Task: estimate the r²SCAN result for Rh3 Sn2 [P-3m1].
Answer: unscreened Drude ħω_p 4.28 eV, lowest unscreened intraband plasma energy over electric-field directions 3.38 eV, lowest plasmon frequency 18.00 eV, solar-weighted absorptance of an optically thick sample 45 %, daylight transmission at 10 nm thickness 26 % and width of the hyperbolic frequency range 0.00 eV

Task: estimate the r²SCAN result for Pt14AgSb [Cmmm].
Answer: unscreened Drude ħω_p 6.55 eV, lowest unscreened intraband plasma energy over electric-field directions 5.99 eV, plasmonic figure of merit −ε′/ε″ at 633 nm 1.0, solar-weighted absorptance of an optically thick sample 23 %, daylight transmission at 10 nm thickness 23 % and width of the hyperbolic frequency range 0.00 eV

Task: estimate the r²SCAN result for B2 Ca1 Ni3 [P6422].
Answer: unscreened Drude ħω_p 1.88 eV, lowest unscreened intraband plasma energy over electric-field directions 1.58 eV, lowest plasmon frequency 14.98 eV, solar-weighted absorptance of an optically thick sample 45 %, daylight transmission at 10 nm thickness 25 % and width of the hyperbolic frequency range 0.00 eV

Task: estimate the r²SCAN result for Al1 Ca1 Sr2 [P4/mmm].
Answer: unscreened Drude ħω_p 3.39 eV, lowest unscreened intraband plasma energy over electric-field directions 3.27 eV, lowest plasmon frequency 9.19 eV, plasmonic figure of merit −ε′/ε″ at 633 nm 1.4, solar-weighted absorptance of an optically thick sample 33 % and daylight transmission at 10 nm thickness 60 %

Task: estimate the r²SCAN result for Cr2 V4 W3 [C2/m].
Answer: unscreened Drude ħω_p 5.75 eV, lowest unscreened intraband plasma energy over electric-field directions 5.58 eV, lowest plasmon frequency 11.33 eV, solar-weighted absorptance of an optically thick sample 35 %, daylight transmission at 10 nm thickness 15 % and width of the hyperbolic frequency range 0.00 eV

Q: What does r2SCAN+U give for Sr2FeRhO6 [R-3]?
A: The unscreened Drude ħω_p is 2.26 eV, the lowest plasmon frequency is 0.85 eV, the width of the transparent window on the high-energy side of the plasmon is 0.13 eV, the solar-weighted absorptance of an optically thick sample is 74 %, the daylight transmission at 10 nm thickness is 69 % and the width of the hyperbolic frequency range is 0.00 eV.

Q: What does r²SCAN give for Ca2 Cu3 Si5 [Ibam]?
A: The unscreened Drude ħω_p is 3.98 eV, the lowest unscreened intraband plasma energy over electric-field directions is 1.70 eV, the lowest plasmon frequency is 15.78 eV, the solar-weighted absorptance of an optically thick sample is 45 %, the daylight transmission at 10 nm thickness is 22 % and the width of the hyperbolic frequency range is 0.00 eV.

Q: What does r²SCAN give for Ti4GeC3 MAX phase?
A: The unscreened Drude ħω_p is 3.83 eV, the lowest unscreened intraband plasma energy over electric-field directions is 3.62 eV, the lowest plasmon frequency is 12.57 eV, the solar-weighted absorptance of an optically thick sample is 46 %, the daylight transmission at 10 nm thickness is 23 % and the width of the hyperbolic frequency range is 0.00 eV.

Q: What does r²SCAN give for Dy1 Ga3 [Pm-3m]?
A: The unscreened Drude ħω_p is 7.18 eV, the lowest plasmon frequency is 14.35 eV, the plasmonic figure of merit −ε′/ε″ at 633 nm is 0.36, the solar-weighted absorptance of an optically thick sample is 29 %, the daylight transmission at 10 nm thickness is 12 % and the mean imaginary part of the interband dielectric function from 800 to 2500 nm is 30.

Q: What does r²SCAN give for Ge1 Hf2 Pt9 [P4/mmm]?
A: The unscreened Drude ħω_p is 1.80 eV, the lowest unscreened intraband plasma energy over electric-field directions is 1.47 eV, the lowest plasmon frequency is 23.52 eV, the solar-weighted absorptance of an optically thick sample is 43 %, the daylight transmission at 10 nm thickness is 13 % and the width of the hyperbolic frequency range is 0.00 eV.

Q: What does r²SCAN give for Mo1 Ta1 W14 [Cmmm]?
A: The unscreened Drude ħω_p is 6.96 eV, the solar-weighted absorptance of an optically thick sample is 38 %, the daylight transmission at 10 nm thickness is 18 %, the width of the hyperbolic frequency range is 0.00 eV and the mean imaginary part of the interband dielectric function from 800 to 2500 nm is 24.

Task: estimate the r²SCAN result for Ga1 Ge1 Rh2 Y1 [I4mm].
Answer: unscreened Drude ħω_p 4.86 eV, lowest unscreened intraband plasma energy over electric-field directions 4.05 eV, lowest plasmon frequency 14.92 eV, plasmonic figure of merit −ε′/ε″ at 633 nm 0.19, solar-weighted absorptance of an optically thick sample 43 % and daylight transmission at 10 nm thickness 32 %